First-principles data

Formula, Space group, Method, Result
CrCdTe2, R3m, DFT (PBE), "unit cell volume (hexagonal axes, 12 atoms) 398.9 Å³"
AuNb4, "C2/m, no. 12", DFT (r2SCAN), unit cell volume 177.8 Å³; number of formula units Z 2; volume per atom 17.78 Å³
ScAu6Zn, P4/mmm, hybrid DFT (HSE06), unit cell volume 140.1 Å³; number of atoms in the cell 8; volume per atom 17.51 Å³
Tc2Cu2Sr2O7, "P1, no. 1", r2SCAN+U, unit cell volume (Z = 2) 318.0 Å³
PdBaO3, "P63mc, no. 186", MACE-MPA-0 (machine-learned potential), unit cell volume 159.0 Å³; number of formula units Z 2
Cd4Mg2Se3Te3, "P3m1, no. 156", PET-OMAD-S (machine-learned potential), unit cell volume (12 atoms) 367.6 Å³
HgCd3S2Se2, "Cm, no. 8", DFT (PBE), unit cell volume 450.5 Å³; number of formula units Z 2
In2CdSiO6, "R-3, no. 148", DFT (PBEsol), "unit cell volume (hexagonal axes, 30 atoms) 342.4 Å³"
NbTaZrN3, "Imm2, no. 44", DFT (r2SCAN), unit cell volume 134.3 Å³; number of formula units Z 2; volume per atom 11.19 Å³
CuLa3SiSe7, "P63, no. 173", DFT (PBEsol), unit cell volume (24 atoms) 589.8 Å³
chalcopyrite LiInSe2, I-42d, DFT (PBE), unit cell volume 435.5 Å³; number of formula units Z 4
VY4P2Se, "P2/m, no. 10", MACE-MPA-0 (machine-learned potential), unit cell volume 193.4 Å³; number of atoms in the cell 8